Simulation summary

compound & symmetry & method & result \\
\hline
CaLaSn4 & #63 & r2SCAN & nearest neighbours (Sn–Sn) 3.02 Å; nearest neighbours (Ca–Sn) 3.20 Å; nearest neighbours (La–Sn) 3.32 Å \\
SrCa2Ag & #123 & r2SCAN & nearest neighbours (Ca–Ag) 3.22 Å; nearest neighbours (Sr–Sr) 3.82 Å \\